Computed values

compound; symmetry; method; remark; result
InAl5P6; R3, #146; r2SCAN; -; "cell volume V (hexagonal axes, 36 atoms) 767.6 Å³; volume per atom 21.32 Å³"
long-period superstructure ε-Cu3Sn; -; r2SCAN; -; "unit-cell volume 1122 Å³; number of atoms in the cell 80"
Tl3Cl2Br; P-6m2, #187; MACE-MPA-0 (machine-learned potential); -; "unit cell volume 219.0 Å³; number of atoms in the cell 6; volume per atom 36.49 Å³"
Hf4NbN5; R-3m, #166; MACE-MPA-0 (machine-learned potential); -; "cell volume V (hexagonal axes) 346.1 Å³; number of atoms in the cell 30"
TiGeSi; F222, #22; SevenNet-l3i5 (machine-learned potential); -; "unit-cell volume (Z = 8) 360.8 Å³; volume per atom 15.03 Å³"
Cr6NiIr5; Immm; r2SCAN; -; "unit cell volume 319.2 Å³; number of formula units Z 2"
Ba4Ru4AsP3F4; I4mm; PBEsol; -; "volume of the unit cell 620.8 Å³; number of formula units Z 2"
MnGeO2(BO3); P21/c; r²SCAN+U; -; "unit-cell volume 292.2 Å³; number of formula units Z 4"
MgLu2Ag; Fm-3m, #225; HSE06; -; "unit cell volume (16 atoms) 390.0 Å³; volume per atom 24.38 Å³"
AuAg2; P-3m1, #164; LDA; -; "unit-cell volume 48.71 Å³; number of formula units Z 1"
LiIn5O8; F-43m, #216; r2SCAN; -; "unit-cell volume (Z = 4) 737.5 Å³; volume per atom 13.17 Å³"
Rh3In4; Cmmm, #65; PBEsol; -; volume of the conventional unit cell (14 atoms) 253.0 Å³
Cs2InCrBr6; Fm-3m, #225; r²SCAN50; not the ground state; "cell volume 1407 Å³; number of atoms in the cell 40"
Al3BN2P2; Pm; r2SCAN; -; "volume of the unit cell 104.9 Å³; number of atoms in the cell 8"
Cu3AgBi2O6; P21/c; HSE06; -; cell volume (24 atoms) 335.0 Å³
IrRuZnGa; F-43m, #216; LDA; -; "unit-cell volume (16 atoms) 209.2 Å³; volume per atom 13.07 Å³"
Pd5In; C2/m; PBEsol; -; unit cell volume (12 atoms) 182.8 Å³
TaSiC2; P1, #1; SevenNet-l3i5 (machine-learned potential); -; "unit cell volume 96.49 Å³; number of atoms in the cell 8"
Sc3NiZn2; P2/m, #10; HSE06; -; "cell volume 106.6 Å³; number of atoms in the cell 6; volume per atom 17.77 Å³"
YRh2B2C; I4/mmm, #139; PET-OMAD-S (machine-learned potential); -; volume of the conventional unit cell (Z = 2) 143.7 Å³
Pt2GeSi; Pmma, #51; PET-OMat-S (machine-learned potential); -; "unit cell volume 126.0 Å³; number of formula units Z 2"
Na2RbAsF6; Fm-3m; r2SCAN; -; "unit cell volume (40 atoms) 779.9 Å³; volume per atom 19.50 Å³"
LiY4Zn2Al; R-3m, #166; r2SCAN; -; "conventional cell volume (hexagonal axes) 565.4 Å³; number of formula units Z 3; volume per atom 23.56 Å³"
ZrTi2Fe3; P4/mmm; EAM (force field); -; unit cell volume (6 atoms) 87.32 Å³